Calculated properties

Y2TiVO6(010) slab (space group P21/c, monoclinic), outermost layer O, subsurface O and Y by r2SCAN+U → V magnetic moment (topmost sites, within atomic spheres) 2.03 Bohr magnetons
CaFe2(P2O7)2(112) slab (space group P-1, triclinic), outermost layer O, subsurface O and O by r2SCAN+U → Fe magnetic moment (topmost sites, within atomic spheres) 3.86 Bohr magnetons
CsEuS2 (space group R-3m), (10-11) surface, ending in half a plane of Cs over S by r2SCAN+rVV10 → Eu magnetic moment (topmost sites, within atomic spheres) 6.33 Bohr magnetons
ilmenite-type ZnMnO3(10-17) slab, outermost layer O, subsurface ZnO and Mn by r2SCAN+U → Mn magnetic moment (topmost sites, within atomic spheres) 2.61 Bohr magnetons